Computed values

Crystal, Space group, Theory, Remark, Result
cubic SrRhSi, No. 198, DFT (r2SCAN), -, elastic tensor component C11 90.4 GPa; elastic tensor component C12 76.7 GPa; elastic tensor component C44 16.5 GPa
Ho5CoSb2, Pnma, r2SCAN+rVV10, -, elastic tensor component C11 113 GPa; elastic tensor component C12 52.4 GPa; elastic tensor component C13 35.1 GPa; elastic tensor component C22 112 GPa; elastic tensor component C23 55.3 GPa; elastic tensor component C33 100 GPa
monoclinic HfZr4N, No. 15, DFT (r2SCAN), -, elastic tensor component C11 202 GPa; elastic tensor component C12 83.7 GPa; elastic tensor component C13 65.5 GPa; elastic tensor component C22 199 GPa; elastic tensor component C23 96.6 GPa; elastic tensor component C33 198 GPa
TaMnGaC, P-3m1, DFT (r2SCAN), -, elastic tensor component C11 327 GPa; elastic tensor component C12 102 GPa; elastic tensor component C13 112 GPa; elastic tensor component C33 297 GPa; elastic tensor component C44 123 GPa; elastic tensor component C14 -16.5 GPa
Nb2Ni3Al, P63/mmc, DFT (r2SCAN), -, elastic tensor component C11 329 GPa; elastic tensor component C12 115 GPa; elastic tensor component C13 138 GPa; elastic tensor component C33 337 GPa; elastic tensor component C44 85.8 GPa
ScMoFe, Imma, DFT (r2SCAN), -, elastic tensor component C11 266 GPa; elastic tensor component C12 89.7 GPa; elastic tensor component C13 105 GPa; elastic tensor component C22 171 GPa; elastic tensor component C23 91.6 GPa; elastic tensor component C33 179 GPa
monoclinic CoFeGe2O6, No. 15, r2SCAN+U, -, elastic tensor component C44 67.4 GPa; elastic tensor component C55 57.9 GPa; elastic tensor component C66 45.3 GPa; elastic tensor component C15 23.0 GPa; elastic tensor component C25 24.7 GPa; elastic tensor component C35 14.8 GPa
triclinic Sn5O2(PO4)2, No. 2, DFT (r2SCAN), -, elastic tensor component C24 0.9 GPa; elastic tensor component C25 0.8 GPa; elastic tensor component C26 4.8 GPa; elastic tensor component C34 4.1 GPa; elastic tensor component C35 1.2 GPa; elastic tensor component C36 -2.4 GPa
monoclinic PtSn2Bi2Se2, No. 12, r2SCAN+rVV10, -, elastic tensor component C44 22.8 GPa; elastic tensor component C55 11.1 GPa; elastic tensor component C66 13.3 GPa; elastic tensor component C15 9.8 GPa; elastic tensor component C25 -5.1 GPa; elastic tensor component C35 -0.4 GPa
monoclinic Ca2BiAlO6, No. 14, DFT (r2SCAN), -, elastic tensor component C46 8.8 GPa
tetragonal Ca2AgGa3Al4, No. 115, DFT (r2SCAN), -, elastic tensor component C11 99.9 GPa; elastic tensor component C12 53.6 GPa; elastic tensor component C13 38.1 GPa; elastic tensor component C33 147 GPa; elastic tensor component C44 42.6 GPa; elastic tensor component C66 34.4 GPa
monoclinic RhIrTe4, No. 10, r2SCAN+rVV10, -, elastic tensor component C44 29.6 GPa; elastic tensor component C55 25.2 GPa; elastic tensor component C66 25.0 GPa; elastic tensor component C15 0.5 GPa; elastic tensor component C25 -11.2 GPa; elastic tensor component C35 12.1 GPa
Ca2TiO(PO4)2, Cc, DFT (r2SCAN), -, elastic tensor component C44 55.8 GPa; elastic tensor component C55 58.9 GPa; elastic tensor component C66 18.6 GPa; elastic tensor component C15 -20.4 GPa; elastic tensor component C25 9.0 GPa; elastic tensor component C35 15.6 GPa
monoclinic Y6CuS5, No. 12, DFT (r2SCAN), -, elastic tensor component C11 153 GPa; elastic tensor component C12 44.2 GPa; elastic tensor component C13 60.8 GPa; elastic tensor component C22 154 GPa; elastic tensor component C23 61.2 GPa; elastic tensor component C33 135 GPa
tetragonal ScFe2CoC, No. 123, DFT (r2SCAN), -, elastic tensor component C11 300 GPa; elastic tensor component C12 55.7 GPa; elastic tensor component C13 64.3 GPa; elastic tensor component C33 291 GPa; elastic tensor component C44 46.3 GPa; elastic tensor component C66 74.8 GPa
orthorhombic In2TiO5 (indium titanate), No. 62, DFT (r2SCAN), -, elastic tensor component C44 82.5 GPa; elastic tensor component C55 80.8 GPa; elastic tensor component C66 89.3 GPa
monoclinic C6H6BrClKNO3S, No. 14, r2SCAN+rVV10, -, elastic tensor component C46 -1.0 GPa
orthorhombic Ba3Ni, No. 65, r2SCAN+rVV10, elastically unstable, elastic tensor component C11 23.7 GPa; elastic tensor component C12 9.4 GPa; elastic tensor component C13 3.9 GPa; elastic tensor component C22 17.6 GPa; elastic tensor component C23 4.3 GPa; elastic tensor component C33 27.2 GPa
orthorhombic Ba4BiS2, No. 63, r2SCAN+rVV10, -, elastic tensor component C44 11.4 GPa; elastic tensor component C55 20.3 GPa; elastic tensor component C66 28.2 GPa
C12H10Cl2N4Zn, C2/c, r2SCAN+rVV10, -, elastic tensor component C44 4.8 GPa; elastic tensor component C55 3.4 GPa; elastic tensor component C66 6.6 GPa; elastic tensor component C15 -0.4 GPa; elastic tensor component C25 2.4 GPa; elastic tensor component C35 7.2 GPa
monoclinic Ag2Au8Sn, No. 12, DFT (r2SCAN), -, elastic tensor component C46 0.5 GPa
triclinic C18H20CuN4O6, No. 2, r2SCAN+rVV10, -, elastic tensor component C44 6.2 GPa; elastic tensor component C55 14.5 GPa; elastic tensor component C66 8.6 GPa; elastic tensor component C14 -4.4 GPa; elastic tensor component C15 -7.0 GPa; elastic tensor component C16 8.9 GPa
rhombohedral CaBi2TiO6, No. 146, DFT (r2SCAN), -, elastic tensor component C15 -13.2 GPa
β-Sb2Te3, C2/m, r2SCAN+rVV10, -, elastic tensor component C44 6.0 GPa; elastic tensor component C55 3.8 GPa; elastic tensor component C66 58.9 GPa; elastic tensor component C15 0.2 GPa; elastic tensor component C25 0.1 GPa; elastic tensor component C35 0.9 GPa
tetragonal Ca2RhAgN, No. 123, DFT (r2SCAN), -, elastic tensor component C11 127 GPa; elastic tensor component C12 24.2 GPa; elastic tensor component C13 47.8 GPa; elastic tensor component C33 321 GPa; elastic tensor component C44 31.7 GPa; elastic tensor component C66 29.0 GPa
orthorhombic BaSeS, No. 66, r2SCAN+rVV10, -, elastic tensor component C11 66.1 GPa; elastic tensor component C12 28.0 GPa; elastic tensor component C13 34.5 GPa; elastic tensor component C22 96.7 GPa; elastic tensor component C23 13.7 GPa; elastic tensor component C33 86.2 GPa
triclinic C19H20O4, No. 1, r2SCAN+rVV10, -, elastic tensor component C11 18.8 GPa; elastic tensor component C12 7.4 GPa; elastic tensor component C13 7.8 GPa; elastic tensor component C22 27.0 GPa; elastic tensor component C23 13.1 GPa; elastic tensor component C33 25.2 GPa
cubic ScPdGa3, No. 221, DFT (r2SCAN), -, elastic tensor component C11 168 GPa; elastic tensor component C12 81.2 GPa; elastic tensor component C44 54.1 GPa
CrTiO4(SO4), P1, DFT (r2SCAN), -, elastic tensor component C24 3.5 GPa; elastic tensor component C25 -0.6 GPa; elastic tensor component C26 -1.0 GPa; elastic tensor component C34 -2.2 GPa; elastic tensor component C35 -1.4 GPa; elastic tensor component C36 0.9 GPa
triclinic C16H10Cu3N7S3, No. 1, r2SCAN+rVV10, -, elastic tensor component C44 10.3 GPa; elastic tensor component C55 9.0 GPa; elastic tensor component C66 7.2 GPa; elastic tensor component C14 0.6 GPa; elastic tensor component C15 -5.1 GPa; elastic tensor component C16 -6.2 GPa
hexagonal ZrPtZn, No. 189, DFT (r2SCAN), -, elastic tensor component C11 234 GPa; elastic tensor component C12 127 GPa; elastic tensor component C13 141 GPa; elastic tensor component C33 170 GPa; elastic tensor component C44 67.5 GPa
tetragonal Mn2FeAl3, No. 123, DFT (r2SCAN), -, elastic tensor component C11 261 GPa; elastic tensor component C12 13.2 GPa; elastic tensor component C13 96.8 GPa; elastic tensor component C33 146 GPa; elastic tensor component C44 120 GPa; elastic tensor component C66 64.8 GPa